Calculated properties

## iron(II) dihydrogen pyrophosphate (#15), T = 600 K
r²SCAN+U results
κph with boundary scattering for 100 nm grains: 1.8 W m⁻¹ K⁻¹
CV: 3.09 MJ/(m³ K)